4H-Cu in P63/mmc by EAM (force field) -> unit cell volume (4 atoms) 47.18 Å³
FeNb2O9Pb3 in No. 164 by MACE-MPA-0 (machine-learned potential) -> volume of the conventional unit cell 208.8 Å³, number of atoms in the cell 15